Computed values

r2SCAN predicts that lithium tetrachlorogallate (LiGaCl₄) in I-4 (remark: doubtful: it relaxed to a cell whose proportions differ from the given one's by over 8%) has a unit cell volume of 317.7 Å³ and a number of atoms in the cell of 12.
r2SCANh predicts that SrGa2As2O in P63mc has a unit cell volume (12 atoms) of 255.6 Å³.
r2SCAN+U gives K₂FeF₅·H₂O in C2/c a conventional cell volume (44 atoms) of 596.6 Å³.
HSE06 predicts that Ag₂Bi₂SeTe₃ in C2/m has a volume of the conventional unit cell of 461.2 Å³ and a number of atoms in the cell of 16.
HSE06 predicts that lithium silver aluminum oxide (Li₃AgAl₄O₈) in R-3m has a unit cell volume (hexagonal axes, 48 atoms) of 483.3 Å³.
r2SCAN predicts that the Ru-Ir-Ni compound Ru₅Ir₂Ni in R-3m has a cell volume V (hexagonal axes, Z = 3) of 332.1 Å³.
r2SCAN gives strontium nickel hydride (Sr₂NiH₄) in Pnma a cell volume V of 373.5 Å³ and a number of atoms in the cell of 28.
r2SCAN gives Sc₂CBi in R-3m a cell volume (hexagonal axes) of 226.4 Å³ and a number of formula units Z of 3.
LDA gives the Ti-Ta-Nb-Al compound TiTaNbAl in F-43m a conventional cell volume of 260.5 Å³, a number of formula units Z of 4 and a volume per atom of 16.28 Å³.
r2SCAN+rVV10 gives AgAl5Po8 in C2 a unit cell volume (28 atoms) of 949.2 Å³ and a volume per atom of 33.90 Å³.
r2SCAN+rVV10 gives CaAgN in I4/mmm a cell volume V (Z = 8) of 435.4 Å³ and a volume per atom of 18.14 Å³.
r2SCAN0 predicts that cesium indium bismuth iodide (Cs₂InBiI₆) in R3 (remark: doubtful) has a conventional cell volume (hexagonal axes) of 1475 Å³, a number of atoms in the cell of 30 and a volume per atom of 49.18 Å³.
HSE12s gives ordered ScSe₀.₅Te₀.₅ in C2/m a unit-cell volume (8 atoms) of 180.2 Å³.
r2SCAN+SOC predicts that Sr2Mg2PdPtSi4 in C222 has a unit cell volume (Z = 2) of 390.9 Å³ and a volume per atom of 19.55 Å³.
MACE-MPA-0 (machine-learned potential) gives the Fe-Pt-Ni compound Fe₆PtNi in P4/mmm a cell volume (Z = 1) of 99.68 Å³.
HSE06 predicts that Pd₂Ni₂AsP in P4mm has a conventional cell volume of 79.58 Å³ and a number of formula units Z of 1.
PET-OMat-S (machine-learned potential) predicts that Mn2RuSi in F-43m has a cell volume V (16 atoms) of 192.7 Å³.
r2SCAN+rVV10 gives Zn4In2O7 in P63/mmc a volume of the unit cell (26 atoms) of 325.3 Å³ and a volume per atom of 12.51 Å³.
r2SCAN+U predicts that MgNiGe₂O₆ in C2/c has a volume of the unit cell (40 atoms) of 468.0 Å³.
r2SCAN+U predicts that Ba₂NpO₂(PO₄)₂ in C2/m has a conventional cell volume (Z = 2) of 468.6 Å³.
PBEsol gives In2Ga in C2/m a conventional cell volume (12 atoms) of 276.5 Å³ and a volume per atom of 23.04 Å³.
PBE predicts that GaB₅As₆ in Cm has a cell volume (24 atoms) of 369.9 Å³ and a volume per atom of 15.41 Å³.
PBEsol gives Rb3AuSeS in R3c a cell volume (hexagonal axes, Z = 6) of 1308 Å³.
r2SCAN predicts that strontium calcium titanium oxide (SrCaTi₂O₆) in P4mm has a unit-cell volume of 117.6 Å³ and a number of atoms in the cell of 10.
r2SCAN predicts that SrCaZr2O6 in Pmc21 has a unit cell volume of 268.0 Å³, a number of formula units Z of 2 and a volume per atom of 13.40 Å³.
r2SCAN+rVV10 predicts that calcium cadmium silicide (CaCdSi) in F-43m has a volume of the unit cell of 292.6 Å³ and a number of formula units Z of 4.
PET-OMat-S (machine-learned potential) gives Zr₂CSi in Pmn2₁ (remark: doubtful: it relaxed to a cell whose proportions differ from the given one's by over 8%) a cell volume of 133.8 Å³, a number of atoms in the cell of 8 and a volume per atom of 16.73 Å³.
r2SCAN gives the Mn-Ni-Zn compound MnNi₆Zn in P4/mmm a unit cell volume (Z = 1) of 88.48 Å³ and a volume per atom of 11.06 Å³.
r2SCAN predicts that Gd4NiGe3O13 in P63 has a volume of the unit cell (42 atoms) of 530.5 Å³.
GFN1-xTB (tight binding) gives NbW3Se8 in Pmm2 a cell volume V (Z = 1) of 221.6 Å³.
PET-OMat-S (machine-learned potential) gives the Co-Fe compound CoFe in P4/mmm a volume of the unit cell of 67.97 Å³ and a number of formula units Z of 3.
r2SCAN+rVV10 predicts that Hf₂Zr₃TiFeSe₂ in Cm has a unit cell volume of 661.9 Å³ and a number of atoms in the cell of 36.